Calculated properties

r2SCAN+rVV10 run on c-BN(110)/Tm₂O₃(110) finished: ideal work of separation (W_sep) = 1.96 J m⁻², shortest nearest-neighbour distance across the interface = 1.48 Å, interfacial dipole = 2.98 eV
r2SCAN run on LiF in Fm-3m finished: cv at 298 K = 1.54 kJ/(kg K)